Calculated properties

## rhombohedral Ag3Bi3S8Ti (R-3m)
HSE06 with spin–orbit coupling results
σaa/τ at zero doping and T = 600 K: 0.0020 ×10¹⁸ per Ω m s
σaa/τ at zero doping and T = 900 K: 0.072 ×10¹⁸ per Ω m s
ratio of c-axis electrical conductivity to relaxation time at 600 K without doping: 0.00090 ×10¹⁸ per Ω m s
ratio of c-axis electrical conductivity to relaxation time at 900 K without doping: 0.036 ×10¹⁸ per Ω m s